potassium zinc antimonide KZnSb (P63/mmc), (11-20)-oriented surface, 6.7-Å-thick slab by GAM → VBM depth below vacuum 3.76 eV
barium zinc chloride BaZnCl4 (Pbcn) by r2SCAN+rVV10 → effective mass of holes in the a direction 1.4 mₑ, c-axis hole effective mass 3.9 mₑ, m*h,b 8.9 mₑ
cobalt indium carbide Co3InC (Pm-3m) by HSE12s → calculated band-gap energy 0.00 eV
61.1HfO2-21.5Y2O3-17.4Al2O3 glass (mol%) by r2SCAN with HSE06's shift (remark: a learned potential made the glass) → calculated Tauc optical gap 5.634 eV, refractive index at 633 nm 1.966
BaTb2O4 (Pnma), at 600 K by DFT (r2SCAN) → upper cut-off frequency enclosing 50% of the integrated spectral thermal conductivity κ(ω) 56 cm^-1, upper cut-off frequency enclosing 90% of the integrated spectral thermal conductivity κ(ω) 134 cm^-1
F-43m HfPdSn(100) on Fm-3m MgSe(100) by r2SCAN+rVV10 with HSE06 band edges → valence band discontinuity ΔEv (positive if higher in the film) 1.62 eV, conduction band discontinuity ΔEc (positive if higher in the film) -0.33 eV
cesium tungsten fluoride Cs2WF6 (P-3m1) by r2SCAN+U → magnetic moment at the W site 0.95 μB, magnetic moment at the F site 0.03 μB
Nb4AuIn intermetallic (Cmmm) by DFT (r2SCAN) → ε″ (interband, 0.5 eV) 53, ε″ (interband, 0.75 eV) 59, ε″ (interband, 1 eV) 38, ε″ (interband, 1.25 eV) 28, ε″ (interband, 1.5 eV) 30, ε″ (interband, 2 eV) 22
Na3Ba2CaP2As (Amm2) by PET-MAD-S 1.6 (machine-learned potential) → formation energy -1.02 eV/atom
V3Sn(110)/PdCoO2(0001) junction by r2SCAN+rVV10 → ideal work of separation 6.04 J m⁻², shortest interatomic distance across the interface 2.37 Å, Φ(film) − Φ(substrate) -0.68 eV
Ag6Al5 intermetallic (P-1) by DFT (r2SCAN) → plasma frequency ωp 5.98 eV, rms electron group velocity at EF 9.26 ×10⁵ m/s, ρ0λ product 13.7 ×10⁻¹⁶ Ω m², minimum unscreened plasma frequency 5.16 eV, largest principal plasma frequency 7.10 eV, electrical resistivity times electron mean free path (ρ·λ) for transport along the best axis 10.1 ×10⁻¹⁶ Ω m²
Ce6Pt11In14 intermetallic (C2/m) by DFT (r2SCAN) → total DOS at the Fermi energy calculated with SOC 0.62 per eV per atom